{"compound": "La-Ir-Sn compound La9Ir2Sn3", "space_group": "P-3m1, trigonal", "method": "r2SCAN", "electronic density of states near the Fermi level (within about 0.4 eV) [states/eV per atom]": 0.943}